First-principles data

Task: estimate the r²SCAN result for Pd$_3$Mg$_2$Ba (P6/mmm).
Answer: quadrupole coupling size (Mg) 10.2 MHz, highest NQR line (Mg) 3.07 MHz, field gradient Vzz (Pd) -9.77 ×10²¹ V/m², field gradient's asymmetry (Pd) 0.41, quadrupole coupling size (Pd) 156 MHz and highest NQR line (Pd) 45.4 MHz

Task: estimate the r²SCAN result for MnZrP (Pnma).
Answer: quadrupole coupling size (Mn) 10.2 MHz, highest NQR line (Mn) 2.70 MHz, field gradient Vzz (P) 2.14 ×10²¹ V/m² and field gradient's asymmetry (P) 0.46

Q: What does r²SCAN give for Zn$_6$CuSr (P4/mmm)?
A: The quadrupole coupling size (Cu) is 7.95 MHz and the highest NQR line (Cu) is 3.98 MHz.

Task: estimate the r²SCAN result for Pt$_7$CaSr$_2$B$_2$ (R$\bar{3}$m).
Answer: quadrupole coupling size (Ca) 3.52 MHz, highest NQR line (Ca) 0.754 MHz and field gradient's asymmetry (B) 0.00

Task: estimate the r²SCAN result for InPdY$_4$ (F$\bar{4}$3m).
Answer: quadrupole coupling size (In) 221 MHz and highest NQR line (In) 36.9 MHz

Q: What does r²SCAN give for ZrTiN (Pmmn)?
A: The quadrupole coupling size (Ti) is 28.2 MHz, the highest NQR line (Ti) is 6.03 MHz, the field gradient Vzz (N) is -1.07 ×10²¹ V/m², the field gradient's asymmetry (N) is 0.01, the quadrupole coupling size (N) is 0.527 MHz and the highest NQR line (N) is 0.397 MHz.

Task: estimate the r²SCAN result for Sn$_3$PdLa (Pmn2$_1$).
Answer: quadrupole coupling size (Pd) 69.6 MHz and highest NQR line (Pd) 20.9 MHz

Q: What does r²SCAN give for GaZn$_2$La$_3$ (Cmmm)?
A: The quadrupole coupling size (Ga) is 6.63 MHz and the highest NQR line (Ga) is 3.52 MHz.

Task: estimate the r²SCAN result for Cr$_2$GaNaO$_8$ (C2/m).
Answer: quadrupole coupling size (Ga) 4.21 MHz, highest NQR line (Ga) 2.12 MHz, field gradient Vzz (Cr) 1.41 ×10²¹ V/m², field gradient's asymmetry (Cr) 0.20, quadrupole coupling size (Cr) 5.11 MHz and highest NQR line (Cr) 2.57 MHz

Task: estimate the r²SCAN+U result for V$_2$CuBaO$_7$ (Pnma).
Answer: quadrupole coupling size (Cu) 106 MHz and highest NQR line (Cu) 53.0 MHz

Task: estimate the r²SCAN+rVV10 result for monoclinic LaZnInTe3 (No. 11).
Answer: quadrupole coupling size (Zn) 1.63 MHz, highest NQR line (Zn) 0.447 MHz, field gradient Vzz (In) 2.94 ×10²¹ V/m², field gradient's asymmetry (In) 0.13, quadrupole coupling size (In) 54.9 MHz and highest NQR line (In) 9.14 MHz

Q: What does r²SCAN+rVV10 give for orthorhombic RbCeZnS3 (No. 63)?
A: The quadrupole coupling size (Zn) is 15.2 MHz and the highest NQR line (Zn) is 4.57 MHz.

Q: What does r²SCAN give for ZnAuLaSr (P4mm)?
A: The quadrupole coupling size (La) is 10.3 MHz, the highest NQR line (La) is 2.20 MHz, the field gradient Vzz (Zn) is 1.40 ×10²¹ V/m², the field gradient's asymmetry (Zn) is 0.00, the quadrupole coupling size (Zn) is 4.14 MHz and the highest NQR line (Zn) is 1.24 MHz.

Q: What does r²SCAN+U give for RbMnCl3·2H2O (P-1)?
A: The quadrupole coupling size (Mn) is 13.8 MHz and the highest NQR line (Mn) is 4.04 MHz.

Task: estimate the r²SCAN result for ZnCu$_2$Mg$_2$ (Immm).
Answer: quadrupole coupling size (Cu) 23.6 MHz, highest NQR line (Cu) 13.4 MHz, field gradient Vzz (Zn) 6.97 ×10²¹ V/m², field gradient's asymmetry (Zn) 0.63, quadrupole coupling size (Zn) 20.6 MHz and highest NQR line (Zn) 5.78 MHz

Task: estimate the r²SCAN result for SnGaPt$_6$Ba$_2$ (C2/m).
Answer: quadrupole coupling size (Ga) 45.1 MHz, highest NQR line (Ga) 22.6 MHz, field gradient Vzz (Sn) -18.2 ×10²¹ V/m² and field gradient's asymmetry (Sn) 0.04

Q: What does r²SCAN+U give for BaCuInF7 (C2/c)?
A: The quadrupole coupling size (Cu) is 94.1 MHz, the highest NQR line (Cu) is 47.9 MHz, the field gradient Vzz (In) is 13.9 ×10²¹ V/m², the field gradient's asymmetry (In) is 0.69, the quadrupole coupling size (In) is 260 MHz and the highest NQR line (In) is 41.6 MHz.

Task: estimate the r²SCAN result for In$_3$Cu$_2$RhMg$_3$ (P$\bar{6}$2m).
Answer: quadrupole coupling size (Cu) 3.48 MHz, highest NQR line (Cu) 1.74 MHz, field gradient Vzz (In) 7.59 ×10²¹ V/m², field gradient's asymmetry (In) 0.85, quadrupole coupling size (In) 142 MHz and highest NQR line (In) 22.2 MHz

Q: What does r²SCAN give for Al$_3$Zr$_3$N (Fd$\bar{3}$m)?
A: The quadrupole coupling size (N) is 0.168 MHz and the highest NQR line (N) is 0.126 MHz.

Task: estimate the r²SCAN result for Rb$_2$KC$_2$O$_6$ (C2/m).
Answer: quadrupole coupling size (K) 2.17 MHz, highest NQR line (K) 1.14 MHz, field gradient Vzz (C) 3.03 ×10²¹ V/m² and field gradient's asymmetry (C) 0.03

Q: What does r²SCAN give for CuIr$_3$Mg$_4$ (I4/mmm)?
A: The quadrupole coupling size (Cu) is 3.57 MHz and the highest NQR line (Cu) is 1.79 MHz.

Q: What does r²SCAN give for ordered AuGa$_{0.5}$Al$_{0.5}$ (R3m)?
A: The quadrupole coupling size (Al) is 5.01 MHz and the highest NQR line (Al) is 1.50 MHz.

Q: What does r²SCAN give for GaTi$_4$Si (P4/mcc)?
A: The quadrupole coupling size (Ga) is 22.8 MHz, the highest NQR line (Ga) is 11.4 MHz, the field gradient Vzz (Si) is 4.00 ×10²¹ V/m² and the field gradient's asymmetry (Si) is 0.00.

Task: estimate the r²SCAN result for Ga$_3$Ru$_4$Mo (I4/mmm).
Answer: quadrupole coupling size (Ru) 27.0 MHz and highest NQR line (Ru) 7.48 MHz